Calculated properties

According to r²SCAN with HSE06 band edges, a carbon-for-germanium substitution (C(Ge)) in zinc blende Ge0.5Si0.5 (optimal growth conditions for forming the defect) has a formation energy with the Fermi level at midgap of 2.56 eV.